Simulation summary

- Sr₅Al₂Sb₆ in Pnma, 121Sb Mössbauer spectroscopy: r2SCAN+rVV10 mean IS (vs. InSb) 0.79 mm/s
- Ba₁₁Cd₆Sb₁₂ in C2/m, 121Sb Mössbauer spectroscopy: r2SCAN+rVV10 mean IS (vs. InSb) 0.70 mm/s
- La₂Ni₃PtSb₄ in P4̄m2, 121Sb Mössbauer spectroscopy: r²SCAN mean IS (vs. InSb) 1.18 mm/s
- SrMgSb₂ in Pnma, 121Sb Mössbauer spectroscopy: r2SCAN+rVV10 mean IS (vs. InSb) 0.00 mm/s
- RhPt12Sb3 in P4/mmm, 121Sb Mössbauer spectrum: r²SCAN mean IS (vs. InSb) 0.73 mm/s
- BaSb₂B₄O₁₂ in C2/c, 121Sb Mössbauer spectroscopy: r²SCAN mean IS (vs. InSb) 8.93 mm/s